First-principles data

tetragonal NiNb₂O₆ (P4₂/mnm, tetragonal) was studied in SevenNet-l3i5 (machine-learned potential), where its conventional cell volume (Z = 2) equals 212.6 Å³.

Within DFT (PBEsol), tetragonal Zr₈NiPtGa₂ (P422, tetragonal) is found to have a conventional cell volume (Z = 1) of 231.2 Å³.

Within PET-OMat-S (machine-learned potential), cubic Pt₆AuSb (Fm3̄m, cubic) is found to have a conventional cell volume of 527.5 Å³ and a number of formula units Z of 4.

Within DFT (PBEsol), trigonal CdBe₅S₅Se (P3m1, trigonal) is found to have a conventional cell volume (12 atoms) of 193.3 Å³.

rhombohedral LiH₃N₃C₃O₃Cl (R3m, rhombohedral) was studied in DFT-LDA, where its conventional cell volume (hexagonal axes, Z = 3) equals 453.0 Å³.

orthorhombic In₈Al₂AsPSb₈ (C222, orthorhombic) was studied in r2SCAN meta-GGA, where its conventional cell volume equals 1292 Å³ and its number of formula units Z equals 2.

Within DFT (PBEsol), monoclinic ordered Pb₂CdTe₀.₅S₀.₅Se₂ (C2, monoclinic) (remark: doubtful: it relaxed to a cell whose proportions differ from the given one's by over 8%) is found to have a conventional cell volume (24 atoms) of 643.5 Å³.

Within r2SCAN meta-GGA, monoclinic Rb₂IrCl₂F₄ (C2/m, monoclinic) is found to have a conventional cell volume of 377.3 Å³ and a number of atoms in the cell of 18.

monoclinic Sc₅SbTe₅ (C2/m, monoclinic) was studied in r2SCAN+rVV10, where its conventional cell volume equals 594.4 Å³ and its number of atoms in the cell equals 22.

rhombohedral Zr₂CS (R3̄m, rhombohedral) was studied in r2SCAN meta-GGA, where its conventional cell volume (hexagonal axes, Z = 3) equals 187.8 Å³.

monoclinic Ta₆B₄C₅ (C2/m, monoclinic) was studied in r2SCAN meta-GGA, where its conventional cell volume (Z = 2) equals 304.2 Å³.

Within r2SCAN meta-GGA, Ag9Au2Zn (P4/mmm) is found to have a conventional cell volume of 204.5 Å³ and a number of formula units Z of 1.

Within rev-vdW-DF2, 1T-NiTe₂ is found to have a conventional cell volume of 68.01 Å³ and a number of formula units Z of 1.

Zr3N4 (Fd-3m) was studied in DFT (PBE), where its conventional cell volume (Z = 8) equals 763.5 Å³.

Within r2SCAN+U, rhombohedral MnFe₂VSb(PO₄)₆ (R3, rhombohedral) is found to have a conventional cell volume (hexagonal axes) of 1314 Å³ and a number of formula units Z of 3.

Within r2SCAN+rVV10, monoclinic Ni(C₂H₃N)₂Br₂·4H₂O (P2₁/c, monoclinic) is found to have a conventional cell volume of 602.6 Å³ and a number of atoms in the cell of 54.

monoclinic ordered Mg₅Al₁.₅In₀.₅ (Cm, monoclinic) was studied in DFT (PBE), where its conventional cell volume equals 614.7 Å³ and its number of atoms in the cell equals 28.

OsSe2 (Pa-3) was studied in rev-vdW-DF2, where its conventional cell volume (Z = 4) equals 215.4 Å³.

Within r2SCAN meta-GGA, orthorhombic Ru₃Pd₃Al₅Sn (Cmm2, orthorhombic) is found to have a conventional cell volume of 342.2 Å³, a number of formula units Z of 2 and a volume per atom of 14.26 Å³.

orthorhombic Rb₂NiAs₂ (Cmcm, orthorhombic) was studied in r2SCAN meta-GGA, where its conventional cell volume (Z = 4) equals 580.8 Å³.

Within PET-OMAD-S (machine-learned potential), Cd6LaSc (P4/mmm) is found to have a conventional cell volume of 179.7 Å³, a number of formula units Z of 1 and a volume per atom of 22.46 Å³.

tetragonal Ba₂ScN₄ (I4/mmm, tetragonal) was studied in TM, where its conventional cell volume (Z = 2) equals 249.7 Å³.

Within r2SCAN meta-GGA, tetragonal Pb₂CdS₃ (I4/mmm, tetragonal) is found to have a conventional cell volume (Z = 2) of 299.5 Å³ and a volume per atom of 24.96 Å³.

orthorhombic SnHg₄SeTe₄ (Imm2, orthorhombic) was studied in optB88-vdW, where its conventional cell volume (Z = 2) equals 719.4 Å³.